Calculated properties

crystal	symmetry	system	theory	cutoff frequency for 50% of the phonon heat transport [1/cm]	cutoff frequency for 90% of the phonon heat transport [1/cm]
TbCuB5O10	Ibam	at 300 K	DFT-r2SCAN	87	399
orthorhombic praseodymium chromite (PrCrO$_{3}$)	Pnma, No. 62	evaluated at temperature T = 300 K	r2SCAN+U	59	250
YVO3	P63cm	at 600 K	r2SCAN+U	74	168
monoclinic SbBO$_{3}$	P2$_{1}$/c, No. 14	evaluated at temperature T = 300 K	r2SCAN+rVV10	47	362
tetragonal BaGaAlSe$_{4}$	P4/nbm, No. 125	evaluated at temperature T = 600 K	r2SCAN+rVV10	41	132
L21 Co$_{2}$MnAl	-	evaluated at temperature T = 600 K	DFT-r2SCAN	142	225
monoclinic strontium sulfite (SrSO$_{3}$)	P2$_{1}$/m, No. 11	evaluated at temperature T = 300 K	DFT-r2SCAN	72	184
tetragonal CsYSe$_{4}$	P4/nbm, No. 125	evaluated at temperature T = 600 K	r2SCAN+rVV10	34	95
Ce3AgGeS7	P63	at 300 K	DFT-r2SCAN	42	90
Ba2ZnIrO6	Fm-3m	at 300 K	DFT-r2SCAN	77	186
monoclinic Cr$_{2}$O(PO$_{4}$)	C2/c, No. 15	evaluated at temperature T = 600 K	r2SCAN+U	107	322
Fe$_{2}$AlB$_{2}$ MAB phase	-	evaluated at temperature T = 600 K	DFT-r2SCAN	161	264
rhombohedral MgCoF$_{6}$	R$\bar{3}$, No. 148	evaluated at temperature T = 300 K	r2SCAN+U	73	179
Mg3CoO4	Cmmm	at 300 K	r2SCAN+U	104	346
monoclinic Cd$_{2}$Br$_{3}$F	C2/m, No. 12	evaluated at temperature T = 300 K	r2SCAN+rVV10	33	77
monoclinic Mn$_{5}$SnO$_{12}$	C2/m, No. 12	evaluated at temperature T = 600 K	r2SCAN+U+rVV10	154	319